compound, symmetry, case, theory, ΔH relative to R-3c [meV atom⁻¹]
CSe2, P42/mnm, at 1 GPa, LDA, 20.75